First-principles data

| Compound | Symmetry | System | Method | Result | measured |
|---|---|---|---|---|---|
| HgNb2O6 | Pbcn | - | r²SCAN | theoretical direct band gap 3.25 eV | - |
| CrO3 | Ama2, No. 40 | - | r²SCAN | theoretical direct band gap 2.45 eV | optical gap = 2.0 eV (crystalline) |
| Rh8IrAg3Zn12 | P4/mmm, No. 123 | - | r²SCAN | shear modulus G 73 GPa; E-modulus 193 GPa | - |
| Cu2PtCl6 | Pnnm | - | r²SCAN+rVV10 | density ρ 4.40 g cm⁻³; cohesive energy per atom 3.16 eV per atom | - |
| rock salt SnSe | - | - | HSEsol | density ρ 6.27 g cm⁻³; signed distance to the hull of all other phases (positive above) 37 meV per atom | SnSe (Pnma): density = 6.18 g/cm³ (theoretical (fully dense) density) |
| W4TcSiB2 | I4/mcm, No. 140 | - | r²SCAN | volume 12.4 Å^3/atom | - |
| YAl3C3 | P63/mmc, No. 194 | - | r²SCAN+rVV10 | volume 12.4 Å^3/atom | - |
| PtAgCuIn | Pmmm, No. 47 | - | PBE | enthalpy of formation -0.15 eV per atom | - |
| Mg3Nb6O11 | P-3m1, No. 164 | - | r²SCAN | enthalpy of formation -2.68 eV per atom | - |
| Fr3AlCl6 | P21/m, No. 11 | - | r²SCAN+rVV10 | density ρ 4.40 g cm⁻³; signed distance to the hull of all other phases (positive above) 39 meV per atom | - |
| Ga3N2Sb | I-4m2, No. 119 | - | PBEsol | density ρ 6.133 g cm⁻³; mean NN distance 2.131 Å; lattice parameter a 3.148 Å; unit-cell parameter c 19.61 Å; mean distance d_avg of the 4 nearest atoms from the N site 1.954 Å | - |
| Rb2CrF5 | Cmcm, No. 63 | - | r²SCAN | density ρ 3.55 g cm⁻³; signed distance to the hull of all other phases (positive above) 20 meV per atom; cohesive energy per atom 4.31 eV per atom | - |
| chalcopyrite-type ZnSiP2 | - | - | G0W0 with spin-orbit coupling | theoretical band gap Eg 2.19 eV | band gap = 2.07 eV (chalcopyrite, pseudodirect) |
| Cs2SnPbCl6 | P4/mmm | -1% biaxial strain in the (001) plane | r²SCAN | theoretical direct band gap 1.252 eV | - |
| CaPbP2Se6 | P21 | - | HSE06 | theoretical band gap Eg 2.76 eV | - |
| Al3As2Sb | P3m1, No. 156 | biaxially strained by +0.5% in the (10-10) plane | r²SCAN | theoretical direct band gap 1.134 eV | - |